Simulation summary

Formula & Symmetry & Case & Theory & Result \\
\hline
thallium magnesium plutonium oxide TlMgPuO$_6$ & P4$_2$nm & - & r2SCAN & energy above hull (E$_{hull}$) 86 meV atom⁻¹; cohesive energy per atom 4.67 eV per atom; ρ 8.07 g cm⁻³; formation enthalpy with spin-orbit coupling -2.052 eV per atom \\
magnesium molybdenum nitride Mg$_3$MoN$_4$ & C2/m & - & HSE06 & calculated band gap E$_g$ 2.9 eV \\
ordered In$_{0.5}$Ga$_{0.5}$As & - & Mg hopping between interstitial positions, ordered zinc-blende, +2 charge state & r2SCAN & migration energy within the (0 0 1) plane 0.87 eV \\
SrMg(TeO3)2 & Pnma & - & r2SCAN & V/N 15 A^3/atom \\
Nb-Cr-Pt compound Nb$_2$CrPt$_9$ & P4/mmm & - & r2SCAN & average QTAIM charge of Nb 1.73 e; average QTAIM charge of Cr 1.09 e; average QTAIM charge of Pt -0.51 e \\
Ti-Ru-Cu compound Ti$_6$RuCu & I4/mmm & - & r2SCAN & ρ 5.965 g cm⁻³; mean nearest-neighbour distance 2.698 Å; lattice parameter a 4.270 Å; length of lattice vector c 13.80 Å; average Ru-site bond length (8 nearest neighbors) 2.651 Å \\
potassium magnesium indium bromide KMgInBr$_6$ & P-31c & - & r2SCAN+rVV10 & V/N 32 A^3/atom \\
Ta-W-Rh compound Ta$_4$WRh & P4/mmm & - & r2SCAN & zz component of the W electric-field-gradient tensor in its principal axis system 0.90 ×10²¹ V/m²; η$_Q$(W) 0.00; zz component of the Rh electric-field-gradient tensor in its principal axis system -9.80 ×10²¹ V/m²; η$_Q$(Rh) 0.00 \\